[r2SCAN] Ti2MnPtSb2 (R3m, rhombohedral): real dielectric function ε1(633 nm) = 17, absorptive part ε2 of the complex permittivity for 633 nm light = 15
[r2SCAN] BaAuIn (P-6m2, hexagonal): real dielectric function ε1(633 nm) = -8.1, absorptive part ε2 of the complex permittivity for 633 nm light = 11
[r2SCAN+rVV10] Ca2RhBi2 (C2/m, monoclinic): real dielectric function ε1(633 nm) = 4.3, absorptive part ε2 of the complex permittivity for 633 nm light = 11
[r2SCAN] CaTaGe3 (P63/mmc, hexagonal): real dielectric function ε1(633 nm) = 4.7, absorptive part ε2 of the complex permittivity for 633 nm light = 21